{"formula": "Ba₂Nb₂O₇", "sg": "C2/m", "xc": "DFT (PBEsol)", "hole mass (harmonic mean over directions) [m_e]": 2.589, "shear modulus (Hill average) [GPa]": 15.46, "Young's modulus (Hill average) [GPa]": 42.31, "Poisson's ratio (Hill average)": 0.368, "longitudinal speed of sound in a polycrystal [km/s]": 4.140}
{"formula": "Na₂AgPO₄", "sg": "I4̄2m", "xc": "r2SCAN+D3(BJ)-ATM", "hole mass (harmonic mean over directions) [m_e]": 1.712}
{"formula": "Ca₂GeF₈", "sg": "C2/m", "xc": "DFT (r2SCAN)", "remark": "doubtful", "hole mass (harmonic mean over directions) [m_e]": 3.332}
{"formula": "MgBeCu2F8", "sg": "P-1", "xc": "DFT (PBEsol)", "remark": "doubtful", "hole mass (harmonic mean over directions) [m_e]": 5.586}